Calculated properties

Ti3NbFe [C2/m, No. 12] | DFT-r2SCAN | elastic constant (C44): 51.7 GPa | elastic constant (C55): 53.4 GPa | elastic constant (C66): 29.8 GPa | elastic constant (C15): -2.7 GPa | elastic constant (C25): -1.9 GPa | elastic constant (C35): 12.8 GPa
ScInSe3 [Cmc21], electrons | HSE06 + spin-orbit coupling | highest power factor over relaxation time (300 K): 13 ×10¹⁰ W/(m K² s) | highest power factor over relaxation time (600 K): 26 ×10¹⁰ W/(m K² s) | highest power factor over relaxation time (900 K): 38 ×10¹⁰ W/(m K² s)
CaAu2AgAl2 [P-3m1], (11-20) surface, 8.9 Å film | r2SCAN+SOC | density of states within about 0.2 eV of the Fermi level: 0.396 states/eV per atom
In3GaAl4As8 [Pm, No. 6] | MACE-MPA-0 (machine-learned potential) | shear modulus (Hill average): 26.26 GPa | Young's modulus (Hill average): 69.26 GPa | highest zone-centre vibration of the computed cell: 343.2 cm⁻¹ | Poisson's ratio (Hill average): 0.319 | Vickers hardness (empirical estimate): 3.965 GPa | longitudinal speed of sound in a polycrystal: 4.659 km/s
CuInS2 [P-4m2, No. 115], keeping the CuInSe2 lattice | DFT-HSE06 | calculated smallest direct gap: 0.808 eV; vs experimental value: unstrained CuInS2 (chalcopyrite, I-42d): band gap 1.53 eV
Sr2ZnAl [Amm2, No. 38] | DFT-r2SCAN | quadrupole coupling size (Al): 6.68 MHz | highest NQR line (Al): 1.83 MHz
alpha-Cu3V2O8, temperature: 300 K | DFT-r2SCAN | frequency below which heat is carried in 100 nm grains (50%): 97 cm-1 | frequency below which heat is carried in 100 nm grains (90%): 260 cm-1
CuCrW2O8 [C2/c, No. 15] | DFT-HSE06 | calculated band gap: 1.64 eV